First-principles data

Crystal; Space group; Theory; Result
strontium iron arsenide (SrFe2As2); Fmmm, No. 69; DFT-LDA; "unit cell volume 338.1 Å³; number of formula units Z 4; volume per atom 16.90 Å³"
Mn3Al2Ge; C2/m; r²SCAN; volume of the conventional unit cell (Z = 2) 166.4 Å³
BaCuAs; P63/mmc; PET-MAD-S 1.6 (machine-learned potential); "unit cell volume 150.7 Å³; number of formula units Z 2"
face-centered cubic palladium; -; GGA-PBEsol; cell volume (4 atoms) 58.10 Å³
AlInN2; I41/amd, No. 141; GGA-PBE; "cell volume V 174.1 Å³; number of formula units Z 4"
Tl2MgCl2F2; I4/mmm; r²SCAN+rVV10; volume of the unit cell (14 atoms) 286.6 Å³
Hf2Si3GeN8; Cm, No. 8; SevenNet-l3i5 (machine-learned potential); "cell volume 296.9 Å³; number of formula units Z 2"
Si2GeSn; P3m1, No. 156; PET-MAD-S 1.6 (machine-learned potential); "unit cell volume 194.5 Å³; number of formula units Z 2"
bismuth vanadium tetraoxide (BiVO4); Ama2, No. 40; r²SCAN; "unit cell volume (24 atoms) 428.2 Å³; volume per atom 17.84 Å³"
Al4PSb3; Pmm2, No. 25; GGA-PBEsol; "unit cell volume 213.4 Å³; number of formula units Z 1; volume per atom 26.68 Å³"
AlCsP2O7; P21/c, No. 14; r²SCAN+rVV10; "volume of the unit cell 579.5 Å³; number of formula units Z 4"
TcY2H6; Fm-3m, No. 225; r²SCAN; unit-cell volume (36 atoms) 360.4 Å³